Computed values

We ran HSE06 on LiSiP3 (P-421m) and found that its net magnetization is 0.00 μB per atom. When MnTeS2 (R-3m) (-1% biaxial strain parallel to (0001)) is calculated with r2SCAN-L, the net magnetization is 0.50 μB per atom. When Sc4SeS3 (Cmmm) is calculated with r2SCAN, the net magnetization is 0.00 μB per atom. We ran r2SCAN on Sc6As5Se (C2/m) and found that its net magnetization is 0.00 μB per atom. When Li3Nb4Ru3RhGe4 (P-43m) is calculated with HSE06, the net magnetization is 0.00 μB per atom. We ran r2SCAN on Ho2MgTiO6 (P21/c) (remark: 4f moments left out) and found that its net magnetization is 0.00 μB per atom. We ran HSE06 on ordered Sn0.5Ge0.25Si0.25 (I-42d) and found that its net magnetization is 0.00 μB per atom. We ran HSE06 on MgBe2O3 (Pbcn) and found that its net magnetization is 0.00 μB per atom.